We ran PET-OMat-S (machine-learned potential) on ruthenium cobalt silicide (RuCo$_3$Si$_8$) (space group C2/m, No. 12) and found that its unit cell volume is 325.7 Å³ and its number of formula units Z is 2.
We ran PET-OMat-S (machine-learned potential) on zinc-blende GaSb (space group F-43m) and found that its unit cell volume (Z = 4) is 240.1 Å³.
We ran PET-OMAD-S+D3(BJ) (machine-learned potential) on Sc$_2$SSe$_2$ (space group R-3m, No. 166) and found that its conventional cell volume (hexagonal axes) is 309.4 Å³ and its number of formula units Z is 3.
When Na$_2$BaSiTe$_4$ (space group I-42m, No. 121) is calculated with SCAN, the unit cell volume is 558.7 Å³ and the number of atoms in the cell is 16.